Calculated properties

* cubic GaSn3 (Pm-3m), keeping the Cu3Ga lattice: r²SCAN (remark: doubtful) mean Fermi speed 14.69 10⁵ m/s